Computed values

KCu2F5 [Cmmm]; derived from harmonic phonons (r2SCAN, with PBEsol's Born charges); harmonic ρc_v(298 K) from r2SCAN: 2.85 MJ/(m³·K)
BaLaAl2O6 [P4/mmm]; DFT (r2SCAN); harmonic ρc_v(298 K) from r2SCAN: 2.87 MJ/(m³·K)